First-principles data

compound & symmetry & system & theory & remark & result & expt. \\
\hline
Si2Ge3C & No. 44 & - & PBEsol & - & lowest optical phonon frequency at Γ (imaginary shown as negative) 88.74 1/cm & - \\
Ca3MnGa3Ge2 & P-62m & - & r2SCAN & - & PDOS(EF) of calcium 3d orbitals per eV per atom of Ca 0.20; PDOS(EF) of manganese 3d orbitals per eV per atom of Mn 0.56; PDOS(EF) of gallium 4s orbitals per eV per atom of Ga 0.052; PDOS(EF) of gallium 4p orbitals per eV per atom of Ga 0.20; PDOS(EF) of germanium 4s orbitals per eV per atom of Ge 0.010; PDOS(EF) of germanium 4p orbitals per eV per atom of Ge 0.41 & - \\
RbPrTe4 & P4/nbm & at 300 K & r²SCAN+rVV10 & - & lattice contribution to the thermal conductivity parallel to a 1.6 W/(m·K); κ_lat (b axis) 1.6 W/(m·K); LTC along the c-axis 0.60 W/(m·K) & - \\
stibivanite-2O (VSb2O5) & - & antimony–vanadium anti-site defect pair, charge: 0 & r²SCAN+U & - & swap energy ΔE_swap for two nearby atoms 3.58 eV & - \\
La6PtSb2 & No. 189 & - & r²SCAN+rVV10 & - & shortest La–Pt bond length 3.01 angstrom; shortest La–Sb bond length 3.38 angstrom & - \\
SrMnPF & P4/nmm & - & r²SCAN and HSE06 & - & maximum polar-mode LO frequency ωLO 386 1/cm & - \\
CrSO4·5H2O & No. 2 & - & r²SCAN+U+rVV10 & - & Curie temp. 0.72 K; mean-field transition temperature TMF 1.2 K; Weiss temperature 1.2 K; magnon band width 0.27 meV; magnon stiffness 0.65 meV Å²; micromagnetic exchange constant 0.01 pJ/m & - \\
CaSc2ZrO6 & No. 146 & - & r2SCAN & - & εs 17.5 & - \\
Ta5NiRu6 & No. 71 & - & r2SCAN & - & G-modulus 78.1 GPa; Young's modulus of elasticity 213 GPa; Poisson's ratio σ 0.36; calculated density 14.3 g/cm³; B 256 GPa; elastic anisotropy (universal index) 1.9 & - \\
C18H15CrNO3 & P-1 & C vacancy, site 2i at 0.01 0.17 0.91 & r²SCAN+rVV10 with HSE06 band edges & - & number of singly occupied orbitals in the 0 charge state 0.00; number of singly occupied orbitals in the -1 charge state 1; number of singly occupied orbitals in the -2 charge state 0.00 & - \\
Sc2TaCo & No. 44 & biaxially strained by -1% in the (010) plane & r²SCAN+rVV10 & - & DOS within ~0.2 eV of EF 0.733 states/eV per atom; average electron speed at the Fermi level 2.990 10⁵ m/s; E_strained − E_unstrained 3.038 meV per atom; average in-plane stress (tensile positive) -2.632 GPa & - \\
Ag2BeSnSe4 & No. 82 & carriers: holes, per-atom: 0.1 & r2SCAN & - & r2SCAN superconducting transition temperature at a doping of 0.1 holes per atom 0.5 K; superconducting Tc from an anisotropic r2SCAN calculation at a hole concentration of 0.1 per atom 0.7 K; e-ph coupling parameter for 0.1 doped holes per atom using the r²SCAN functional 0.43; logarithmic average phonon frequency ω_log at 0.1 holes per atom in r2SCAN 9.9 meV & - \\
silicon aluminum oxynitride glass (Al/(Si+Al) = 0.27, N/(N+O) = 0.21) & - & - & r²SCAN+rVV10 & a learned potential made the glass & high-frequency dielectric constant ε∞ 2.69; relative permittivity εr (static) 5.80 & - \\
Cd2Sn2SbAs3 & C2 & Mn on Sn's site & r²SCAN+rVV10, against HSE06's band edges & - & defect acceptor level above the valence band edge 0.06 eV; depth of the defect's deepest level from the nearer band edge 0.06 eV & - \\
MgZrPd2Sb2 & No. 122 & for T = 600 K & r2SCAN & - & median free path ℓ of the phonons that carry heat 36 nm; median group velocity vg of the heat carriers 2.4 km s⁻¹; median relaxation time of heat-carrying phonons 12 ps & - \\
AuSeO3 & No. 2 & p-type conduction & r²SCAN + spin-orbit coupling & The undoped crystal's own electrons and holes change the coefficient by 10 μV/K or more up to 10¹⁸ per cm³ at 900 K, and the second set's often at heavier doping and lower temperature too. Those values hang on the gap, and on giving electrons and holes the same relaxation time. r2SCAN usually makes a gap too narrow. HSE06 gives these bands a gap of 2.17 eV & thermopower at 900 K for a doping level of 1e+18 cm⁻³ 442 μV/K; thermopower at 900 K for a doping level of 1e+19 cm⁻³ 588 μV/K; thermopower at 900 K for a doping level of 1e+20 cm⁻³ 396 μV/K; thermopower at 900 K for a doping level of 1e+21 cm⁻³ 195 μV/K & - \\
Na3AlAs2 & No. 72 & temperature: 300 & HSE06 & - & lattice part of the thermal conductivity parallel to c at 300 K (Boltzmann transport theory, HSE06 hybrid DFT) 1.32 W/(m·K) & - \\
C12H19CuN5O2S & No. 2 & - & r²SCAN+rVV10 & - & magnetic moment 0.00 μB/atom & - \\
alpha-FeSO4 & Cmcm & - & PBEsol & doubtful: it relaxed to a cell whose proportions differ from the given one's by over 8% & DOS within ~0.4 eV of EF 0.454 states/eV per atom; spin polarization around the Fermi energy -100 %; highest spin magnetic moment among all atomic sites 3.465 Bohr magnetons & ordered moment = 4.1 μB (orthorhombic, for Fe, 4.2 K) \\
Ni6PtSb & P-6m2 & - & r2SCAN & - & unsigned on-site spin magnetic moment (Ni, w/ SOC) 0.53 Bohr magnetons; unsigned on-site spin magnetic moment (Pt, w/ SOC) 0.29 Bohr magnetons; net spin magnetisation including spin-orbit coupling 3.24 μB per formula unit & - \\
W (111) [Im-3m]/Rb2Te (111) [Fm-3m] interface & - & - & r²SCAN+rVV10 & - & shortest distance across the interface 2.75 angstrom; interface dipole potential 3.23 eV & - \\
La2CrO6 & C2/c & - & r2SCAN & - & E_f -3.04 eV per atom & - \\
ZnSnSb2 & No. 122 & antisite tin on the zinc sublattice (SnZn), under the most favorable growth conditions for the defect & r²SCAN+rVV10 with HSE06 band edges & further charges may be stable & formation energy (charge +2, Fermi level at VBM) 0.39 eV; formation energy (charge +1, Fermi level at VBM) 0.93 eV & - \\
KSr2NpCl8 & No. 10 & - & r²SCAN+U & - & spin splitting between the valence band edges 1.85 eV; CBM offset between the two spin channels 0.79 eV & - \\
CaYPS & No. 160 & - & r2SCAN & - & elastic constant C11 139 GPa; elastic constant C12 35.8 GPa; elastic constant C13 40.7 GPa; elastic constant C33 124 GPa; elastic constant C44 54.3 GPa; elastic constant C14 9.2 GPa & - \\
Sr2NiPt2 & Immm & - & r2SCAN & - & electric field gradient (EFG) Vzz at strontium nuclei -6.37 ×10²¹ V/m²; electric field gradient asymmetry η at the strontium nucleus 0.77; magnitude of CQ(Sr) 47.0 MHz; highest Sr NQR frequency 7.44 MHz; electric field gradient (EFG) Vzz at nickel nuclei 2.38 ×10²¹ V/m²; electric field gradient asymmetry η at the nickel nucleus 0.22 & - \\
ErRh2Ge2 & No. 139 & - & r2SCAN & - & interband contribution to ε2 at 0.5 eV 47; interband contribution to ε2 at 0.75 eV 39; interband contribution to ε2 at 1 eV 31; interband contribution to ε2 at 1.25 eV 24; interband contribution to ε2 at 1.5 eV 20; interband contribution to ε2 at 2 eV 16 & - \\
LaZn on Si (110) & - & - & r²SCAN with HSE06 band edges & this method failed its lab check & p-type Schottky barrier height 0.70 eV & - \\
B2 ScRh & Pm-3m & - & r2SCAN & - & rms atomic displacement of scandium per Cartesian direction at 0 K 0.044 angstrom; rms atomic displacement of rhodium per Cartesian direction at 0 K 0.036 angstrom & - \\
LiYbGaF6 & P-31c & - & r2SCAN & - & L* 22; a* value -2; color parameter b* -8; C* (CIELAB color) 8 & - \\
Hf2CBi(11-20) surface & No. 194 & 8.5 Å thick film & r2SCAN & - & E_surf 1.59 J/m^2 & - \\
WAlS4 & No. 12 & - & HSE06 & - & lowest optical phonon frequency at Γ (imaginary shown as negative) 83.09 1/cm & - \\